## Ge4MnSe5 [No. 79]
DFT-r2SCAN results
formation energy relative to the convex hull: 87 meV atom⁻¹
atomization energy per atom: 3.43 eV per atom
density: 5.45 g/cm³

## Sr3YB24 [Pmmm]
DFT-r2SCAN results
mean atoms-in-molecules (AIM) basin volume for Sr: 16.5 Å³
mean atoms-in-molecules (AIM) basin volume for Y: 15.4 Å³
mean atoms-in-molecules (AIM) basin volume for B: 9.3 Å³

## TiPt2S3Se3 [Cm], neutral S vacancy (site 1 of 3), 27-atom cell, from the pure elements
DFT (LDA) results
remark: doubtful: it includes the strain energy of another functional's geometry
E_form: 1.79 eV

## C14H16N4O4Sn [No. 2]
r2SCAN+rVV10 results
theoretical band-gap energy: 2.77 eV

## GaO4SiTl [No. 159]
DFT-r2SCAN results
Eg (r2SCAN, no SOC): 4.44 eV

## Ir5Sc6Sn [No. 71]
DFT-r2SCAN results
mean Bader effective charge QB of Sc: 1.61 e
mean Bader effective charge QB of Ir: -1.79 e
mean Bader effective charge QB of Sn: -0.71 e

## CsF11Tc2 [No. 72]
DFT-r2SCAN results
Tc NQCC (absolute value): 22.9 MHz
highest ν_NQR(Tc): 3.81 MHz

## RuO2(110)/SrMg(110) junction
r2SCAN+rVV10 results
work of separation W_sep: 4.01 J m-2
minimum interfacial distance: 1.92 Å
CPD: 2.86 eV

## In2Mg8Ru [No. 71]
DFT-r2SCAN results
reflectivity (450 nm): 67 %
reflectivity (550 nm): 64 %
reflectivity (633 nm): 62 %
reflectivity (650 nm): 61 %

## AsTe3Y3 [No. 176]
r2SCAN+rVV10 results
shear modulus μ: 20.5 GPa
Young's modulus E: 51.4 GPa
Poisson's ratio: 0.25
density: 4.72 g/cm³
bulk modulus: 33.9 GPa
universal anisotropic index: 0.24

## IrRhVZn [No. 216]
DFT-r2SCAN results
free-carrier plasma energy without interband screening: 2.84 eV
lowest plasmon energy: 15.16 eV
solar absorptance of an opaque sample: 42 %
daylight transmittance of a 10 nm film: 13 %
average interband dielectric loss factor ε″ over the 800–2500 nm band: 31

## rutile zinc fluoride [No. 136], (101)-oriented surface, F termination above Zn
DFT-r2SCAN results
filled surface-state position with respect to the VB maximum: 0.31 eV
direction-averaged surface stress (tensile positive): 1.2 N/m

## Se4SnSr3 [No. 123]
HSE06 + SOC results
a-axis electrical conductivity per relaxation time σ/τ of the undoped material at 600 K: 0.0014 ×10¹⁸ per Ω m s
a-axis electrical conductivity per relaxation time σ/τ of the undoped material at 900 K: 0.048 ×10¹⁸ per Ω m s

## Li2PuF6 [P-31m]
r2SCAN+U results
Pu 6d electron count per atom (filled states): 1.1
occupied Pu 6d band center relative to the valence band maximum: -3.82 eV
Pu 5f electron count per atom (filled states): 4.6
occupied Pu 5f band center relative to the valence band maximum: -1.20 eV
F 2p electron count per atom (filled states): 5.6
occupied F 2p band center relative to the valence band maximum: -2.99 eV

## nitronium nitrate (dinitrogen pentoxide) [No. 194]
r2SCAN+rVV10 results
density: 2.27 g/cm³
atomization energy per atom: 3.58 eV per atom
observed: density = 2 g/cm³ (hexagonal, 291 K)

## DyGeRuSi [No. 11]
DFT-r2SCAN results
formation energy from the elements: -0.89 eV per atom

## scandium borate [No. 2]
DFT-r2SCAN results
net magnetic moment μ: 0.00 μB per atom

## ZrSi2 [Cmcm]
DFT-r2SCAN results
Si–Si nearest-neighbor distance: 2.39 Å
dNN(Zr–Si): 2.72 Å

## C4H7N8NaO3 [No. 2]
r2SCAN and r2SCAN+rVV10 results
electronic dielectric constant: 2.67
ionic dielectric constant: 1.74
n: 1.63
optical birefringence: 0.324
normal-incidence reflectivity from ε∞: 0.058
clamped-ion polarisability: 18.4 Å³ per formula unit

## karrooite (MgTi2O5) [Cmcm], holes
r2SCAN + SOC results
max. power factor/τ (T = 300 K): 29 ×10¹⁰ W/(m K² s)
max. power factor/τ (T = 600 K): 45 ×10¹⁰ W/(m K² s)
max. power factor/τ (T = 900 K): 51 ×10¹⁰ W/(m K² s)

## V6O11 [P-1]
r2SCAN+U results
maximum atomic magnetic moment μ_max: 1.40 Bohr magnetons
magnetisation μ0M: 0.54 T
ferromagnetic stabilization energy relative to the lowest competing magnetic order: 5 meV per magnetic atom

## Ti4NbW3Cu4 [P-1]
DFT-HSE06 results
remark: doubtful: it includes the strain energy of another functional's geometry
formation energy from the elements: -0.09 eV per atom

## AsLiMg [No. 216]
HSE06 + SOC results
number density of carriers of each sign without doping at 900 K: 8.3e+14 cm^-3

## BaSrZr2O6 [P-6m2]
DFT-r2SCAN results
remark: doubtful: the cell and its end members may not have kept one structure
energy relative to the composition-weighted average of BaZrO3 and SrZrO3 in their P63/mmc forms: 4.514 meV atom⁻¹